Within HSE06, Ba5Sb2 (No. 15) is found to have a sizes of the largest moments within atomic spheres (Ba) of 0.12 μB.
Na2Ni2PtO6 (No. 12) was studied in HSE06, where its sizes of the largest moments within atomic spheres (Ni) equals 0.91 μB and its sizes of the largest moments within atomic spheres (O) equals 0.11 μB.